Calculated properties

Q: What does r²SCAN+D3(BJ)-ATM give for sodalite-type ZnO?
A: The cell volume V (12 atoms) is 172.8 Å³.

Task: estimate the r2SCAN meta-GGA result for Al1 Be4 Co1 (F-43m).
Answer: unit cell volume 209.3 Å³ and number of formula units Z 4

Task: estimate the r2SCAN meta-GGA result for Ag1 K1 O7 S2 (P-1).
Answer: unit cell volume 315.0 Å³ and number of formula units Z 2

Q: What does r²SCAN+U give for Ca1 O7 Ti3 (Pnma)?
A: The unit cell volume (Z = 4) is 583.4 Å³.

Q: What does DFT (PBEsol) give for K3NaN4Cl2 (Cm)?
A: The cell volume V (20 atoms) is 427.9 Å³.

Q: What does r2SCAN meta-GGA give for P2 Pt7 Y1 (I4/mmm)?
A: The unit cell volume (20 atoms) is 322.4 Å³.

Task: estimate the optB86b-vdW result for Si5 Sn3 (Pm).
Answer: volume of the conventional unit cell (8 atoms) 202.8 Å³ and volume per atom 25.35 Å³

Q: What does DFT (PBE) give for Cu2 Ni1 (Fm-3m)?
A: The volume of the unit cell (Z = 4) is 165.7 Å³.

Q: What does DFT (PBEsol) give for Pd3 Rh1 (Pm-3m)?
A: The cell volume V (4 atoms) is 57.04 Å³.

Q: What does r²SCAN+rVV10 give for Ge2 Li1 Te3 (C2/m)?
A: The cell volume is 683.0 Å³, the number of atoms in the cell is 24 and the volume per atom is 28.46 Å³.

Task: estimate the DFT (PBEsol) result for KRhTe2 (C2/m).
Answer: conventional cell volume 218.9 Å³ and number of formula units Z 2

Q: What does MACE-MPA-0+D3(BJ) (machine-learned potential) give for C3 Pb1 Si2 (P3m1)?
A: The volume of the conventional unit cell (Z = 2) is 154.2 Å³ and the volume per atom is 12.85 Å³.

Q: What does r²SCAN+rVV10 give for RuIrTaSe6 (Pmn21)?
A: The unit cell volume is 768.6 Å³ and the number of formula units Z is 4.

Task: estimate the DFT (PBEsol) result for LiAlS2 (R3m).
Answer: cell volume V (hexagonal axes) 233.5 Å³ and number of formula units Z 3

Task: estimate the DFT-LDA result for hexagonal Na3P.
Answer: cell volume 174.8 Å³ and number of formula units Z 2

Q: What does rVV10 give for Br2 Ga1 Ni1 S2 (Pmm2)?
A: The volume of the conventional unit cell is 132.3 Å³, the number of formula units Z is 1 and the volume per atom is 22.05 Å³.

Task: estimate the r²SCAN+rVV10 result for Br2 Ho1 I1 (C2/m).
Answer: unit cell volume 588.2 Å³ and number of formula units Z 4

Task: estimate the WC result for Fe2 Ni1 (Fd-3m).
Answer: cell volume V (24 atoms) 269.2 Å³

Q: What does r2SCAN meta-GGA give for AgCd2GaSe4 (Cm)?
A: The unit-cell volume (16 atoms) is 431.2 Å³ and the volume per atom is 26.95 Å³.

Q: What does DFT-LDA give for LiPtAgGa (F-43m)?
A: The conventional cell volume is 230.0 Å³ and the number of atoms in the cell is 16.

Task: estimate the N12 result for Sn6PdSe2 (P-62m).
Answer: volume of the unit cell (9 atoms) 219.1 Å³ and volume per atom 24.35 Å³

Q: What does DFT (PBE) give for Mo1 Si8 Ta2 W1 (Cmm2)?
A: The conventional cell volume is 340.6 Å³ and the number of formula units Z is 2.

Task: estimate the DFT (PBEsol) result for Al1 Ga3 Mn3 O12 Y1 (R-3) (remark: not the ground state).
Answer: unit cell volume (hexagonal axes, Z = 3) 583.7 Å³

Q: What does DFT (PBE) give for modderite (CoAs)?
A: The unit-cell volume is 108.5 Å³ and the number of atoms in the cell is 8.

Q: What does HSE06 hybrid DFT give for As3 P1 Si1 Sn1 Zn2 (P1)?
A: The unit cell volume (8 atoms) is 182.7 Å³ and the volume per atom is 22.84 Å³.

Task: estimate the vdW-DF3-opt1 result for Cd4 Mg3 S2 Se5 (R3m).
Answer: volume of the unit cell (hexagonal axes, Z = 3) 878.6 Å³ and volume per atom 20.92 Å³

Task: estimate the r2SCAN meta-GGA result for farringtonite Mg3(PO4)2 (P21/c).
Answer: volume of the unit cell 315.1 Å³ and number of formula units Z 2

Task: estimate the DFT (PBEsol) result for As1 Rh1 Te1 (P213).
Answer: volume of the unit cell (Z = 4) 232.6 Å³

Task: estimate the rVV10 result for SnMoTe4 (Cm).
Answer: unit cell volume (Z = 2) 362.1 Å³

Q: What does r2SCAN meta-GGA give for CaLa3Pt2Si2 (Pm)?
A: The volume of the unit cell (8 atoms) is 204.2 Å³ and the volume per atom is 25.53 Å³.

Task: estimate the r2SCAN meta-GGA result for Al2 La1 Pt1 (Cmcm).
Answer: conventional cell volume 342.2 Å³ and number of atoms in the cell 16

Task: estimate the r²SCAN+U result for Cu1 Li4 Nb5 O10 (P-6m2).
Answer: unit-cell volume 199.0 Å³ and number of atoms in the cell 20